Computed values

formula; functional; remark; computed band gap E_g of the slab [eV]
a-SiO2/mostly crystalline HfO2 interface with a 75/25 Sn/Tc mixed-oxide layer; r²SCAN with HSE06's opening; a learned potential made the glass; 2.282